Calculated properties

Crystal; Symmetry; System; Functional; Work function φ [eV]
Zr3N2; Fddd; (013) surface; r²SCAN+rVV10; 3.16
NpPt3; P63/mmc; (0001) face; DFT-PBEsol; 4.42
Mn5Co6Ga; Cmmm; (001) face, terminated by Mn2Ga over 3 Co; DFT (r2SCAN); 3.91
Ca3Zn2Ge4; C2/m; (010) face, 6.3 Å film; DFT (r2SCAN); 3.70
ScNbB3; Cmcm; (001) surface, 9.3 Å film; r²SCAN+D3(BJ); 3.79
Ti5Si3B; P63/mcm; (10-11) face, terminated by a half layer of Ti2B over TiSi; DFT (r2SCAN); 3.55
CuAu3; Pm-3m; (211) face; DFT (r2SCAN); 4.99
ScZr2Sb; P42/mmc; (211) face; DFT-PBEsol; 3.45
HfRh3B; Pm-3m; (100) face, terminated by Rh2B over HfRh; DFT (r2SCAN); 5.45
InV2O5; Cmcm; (010) face; DFT (r2SCAN); 4.66
RbYbS2; R-3m; (10-11) face, terminated by a half layer of S over a half layer of Yb, a half layer of S and Rb; r²SCAN+rVV10; 5.20
CsCl-type MgAu; -; (221) face; DFT (r2SCAN); 3.91
Rh2TiAl; I4/mmm; (001) surface, ending in half a plane of Rh over TiAl; DFT (r2SCAN); 4.39
TaNiSi; R-3m; (10-11) face, 9.9 Å film; DFT-PBEsol; 4.80
Mg5HgSi; P4/mmm; (100) face; DFT (r2SCAN); 3.34
La7Rh6; P63/m; (10-10) face; DFT (r2SCAN); 2.75
Zr5CSb3; P63/mcm; (21-30) face; DFT (r2SCAN); 4.12
Fe2Co2Ge; -; (0001)-cut slab, about 12 Å thick (on the ordered crystal's own axes), with Ni for the outermost Fe; GAM; 4.19
Hf3SiN; Cmcm; (001) face, terminated by HfSi over Hf; DFT (r2SCAN); 3.82
Li2BaPb3; P6/mmm; (11-21) face; DFT (r2SCAN); 3.50
Ba2Ag3InSn4; P-4m2; (112) face; DFT (r2SCAN); 3.90
Ta2Nb5; R-3m; (0001) surface, 19.9 Å film; DFT-PBEsol; 3.99
MnFe3Si8; P4/mmm; (100) face, terminated by 8 Si over MnFe3; DFT (r2SCAN); 4.63
CoNi3Cu2; P4mm; (110) surface, 5.2 Å film; GAM; 4.52
L12 CrPt3; Pm-3m; (110) face, terminated by CrPt over 2 Pt; DFT (r2SCAN); 4.37
TaGeTe4; Cmc21; 2D form, 2 layers; rVV10; 4.64
CuMnN; P4/mmm; (110) face; DFT (r2SCAN); 4.16
Mg3Ru2; P4132; (110) face, terminated by 2 Mg over Mg, 2 Mg and 2 Ru; DFT (r2SCAN); 3.50
Sc3CuO; Cmcm; (130) face; DFT (r2SCAN); 3.29
Ti3N; P6322; (20-21) face; DFT (r2SCAN); 3.13
Ni4Au2Si7; C2/m; (100) face, no spin; DFT (r2SCAN); 4.87
CrTi3Te6; C2/m; (11-1) face; DFT (r2SCAN); 5.07